With r²SCAN, we obtain for Hf<sub>2</sub>PdAu<sub>3</sub> intermetallic (P4mm) a N(E<sub>F</sub>) with SOC of 0.22 per eV per atom. With r²SCAN, we obtain for Pu3Ga (Pm-3m) a N(E<sub>F</sub>) with SOC of 0.95 per eV per atom. With r²SCAN, we obtain for Sc<sub>4</sub>Au<sub>3</sub>Zn intermetallic (R-3m) a N(E<sub>F</sub>) with SOC of 0.63 per eV per atom. Calculations on Ba3GaSn2O9 (P-3m1) with r²SCAN yield a N(E<sub>F</sub>) with SOC of 0.42 per eV per atom.